Simulation summary

- MoAlB4 (P6/mmm), -1.6% uniaxial strain along [1-100]: hybrid DFT (HSE06) (remark: without LO-TO splitting) highest Γ-point phonon frequency 941 cm^-1
- cadmium nitride (Cd3N2) (C2/m, no. 12): DFT (PBEsol) (remark: without LO-TO splitting) highest Γ-point phonon frequency 469 cm^-1
- CsAgS3 (C2/c, no. 15): DFT (PBEsol) (remark: without LO-TO splitting) highest Γ-point phonon frequency 416 cm^-1
- sulphotsumoite (Bi3Te2S): r2SCAN+rVV10 (remark: without LO-TO splitting) highest Γ-point phonon frequency 213 cm^-1
- TlMgInI2Br4 (C2): DFT (r2SCAN) (remark: without LO-TO splitting) highest Γ-point phonon frequency 236 cm^-1
- fluorite-type PtIn2: DFT (PBEsol) (remark: without LO-TO splitting) highest Γ-point phonon frequency 139 cm^-1
- Gd3Na2InS6 (C2/m, no. 12): hybrid DFT (HSE06) (remark: without LO-TO splitting) highest Γ-point phonon frequency 263 cm^-1
- Cd4S2SeTe (P3m1, no. 156): PET-OMat-S+D3(BJ) (machine-learned potential) (remark: without LO-TO splitting) highest Γ-point phonon frequency 285 cm^-1
- nickel monogermanide (NiGe) (P213, no. 198): HSE12s (remark: without LO-TO splitting) highest Γ-point phonon frequency 256 cm^-1
- Mo2Ga2C (P63/mmc): DFT (r2SCAN) (remark: without LO-TO splitting) highest Γ-point phonon frequency 622 cm^-1
- YCrO4F (C2/m): DFT (r2SCAN) (remark: without LO-TO splitting) highest Γ-point phonon frequency 1009 cm^-1
- CsH2I (Pmmn, no. 59), ε_biax = +2.4% in the (001) plane: DFT (r2SCAN) (remark: without LO-TO splitting) highest Γ-point phonon frequency 4341 cm^-1